Simulation summary

We ran r2SCAN+U+rVV10 on CaCo4Te4O12Cl2 (C2/c) and found that its Curie–Weiss temperature is -16 K.

We ran r2SCAN on SrCoO6Br (P312) and found that its lowest optical phonon frequency at Γ (imaginary shown as negative) is 126.5 cm⁻¹, its one-third of the trace of the high-frequency dielectric tensor is 5.104 and its n_∞ (orientational average) is 2.259.

We ran r2SCAN on WTb3B7 (Cmcm) and found that its W-site V_zz is 22.2 ×10²¹ V/m² and its tungsten electric field gradient (EFG) asymmetry parameter is 0.09.

We ran r2SCAN on MgMnAu6 (C2/m) and found that its largest spin magnetic moment in an atom-centered sphere is 4.34 μ_B.

We ran PBEsol on the (100) surface of Ru2CuO6 (P42/mnm) (6.7 Å film) and found that its surface formation energy is 1.26 J/m^2.

When LaCoIrP2 (I-4m2) is calculated with r2SCAN, the elastic constant C11 is 196 GPa, the elastic constant C12 is 62.8 GPa, the elastic constant C13 is 102 GPa, the elastic constant C33 is 153 GPa, the elastic constant C44 is 29.9 GPa and the elastic constant C66 is 87.5 GPa.

When C5H6N2O5 (P-1) is calculated with r2SCAN+D3(BJ)-ATM, the calculated VBM–CBM gap is 2.80 eV.

When TmP5 (P21/m) is calculated with r2SCAN, the Fröhlich α (electrons) is 0.202, the electron polaron stabilization energy is 4.9 meV, the polaron mass for electrons is 0.49 m_e, the hole Fröhlich parameter α_h is 0.230, the binding energy of the hole polaron is 5.5 meV and the m_pol (holes) is 0.67 m_e.

We ran r2SCAN on RhMoNb14 (P4/mmm) and found that its unscreened Drude ħω_p is 6.78 eV, its lowest principal unscreened plasma frequency is 6.73 eV, its position of the lowest plasmon resonance is 10.68 eV, its localized surface plasmon resonance quality factor −ε_1/ε_2 at 633 nm is 0.29, its solar absorptance of an opaque sample is 31 % and its light transmittance τ_v of a 10 nm layer is 17 %.

We ran r2SCAN+rVV10 on Au4In2Bi3 (C2/m) and found that its R at λ = 450 nm is 69 %, its R at λ = 550 nm is 71 %, its R at λ = 633 nm is 71 % and its R at λ = 650 nm is 72 %.

When LuMoO4 (C2/c) is calculated with r2SCAN, at 300 K with vibrations, the mean atomic volume at T = 300 K (r²SCAN, lattice vibrations included) is 11.84 Å³/atom.

When YLa3 (I4/mmm) is calculated with r2SCAN, the unscreened Drude ħω_p is 3.82 eV, the lowest principal unscreened plasma frequency is 3.76 eV, the position of the lowest plasmon resonance is 7.12 eV, the localized surface plasmon resonance quality factor −ε_1/ε_2 at 633 nm is 0.58, the solar absorptance of an opaque sample is 29 % and the light transmittance τ_v of a 10 nm layer is 22 %.